La₂Co₂Cu [Immm, orthorhombic] / r2SCAN meta-GGA / mean Bader charge (La): 1.12 e / mean Bader charge (Co): -0.76 e / mean Bader charge (Cu): -0.72 e
Mn₂Ir₅GaB₂ [P4/mbm, tetragonal] / r2SCAN meta-GGA / mean Bader charge (Mn): 1.08 e / mean Bader charge (Ir): -0.66 e / mean Bader charge (Ga): 0.72 e / mean Bader charge (B): 0.21 e
BaCoF₄ [I4/mcm, tetragonal] / r²SCAN+U / mean Bader charge (Ba): 1.74 e / mean Bader charge (Co): 1.52 e / mean Bader charge (F): -0.81 e
Ba2AgAu3As4 [P-4m2] / r2SCAN meta-GGA / mean Bader charge (Ba): 1.37 e / mean Bader charge (Ag): 0.04 e / mean Bader charge (Au): -0.48 e / mean Bader charge (As): -0.33 e
Na₄Au₂BiP [Amm2, orthorhombic] / r2SCAN meta-GGA / mean Bader charge (Na): 0.82 e / mean Bader charge (Au): -0.62 e / mean Bader charge (Bi): -1.04 e / mean Bader charge (P): -0.99 e
C₂₀H₂₄CdCl₂N₄O₁₀ [P1̄, triclinic] / r²SCAN+rVV10 / mean Bader charge (N): -1.31 e / mean Bader charge (H): 0.09 e / mean Bader charge (Cd): 1.36 e / mean Bader charge (C): 0.30 e / mean Bader charge (O): -1.08 e / mean Bader charge (Cl): 3.29 e
CsAs [P6̄2m, hexagonal] / r²SCAN+rVV10 / mean Bader charge (Cs): 0.70 e / mean Bader charge (As): -0.70 e
Sc₁₁Pd₄Ga₉ [Cmmm, orthorhombic] / r2SCAN meta-GGA / mean Bader charge (Sc): 1.47 e / mean Bader charge (Pd): -1.55 e / mean Bader charge (Ga): -1.10 e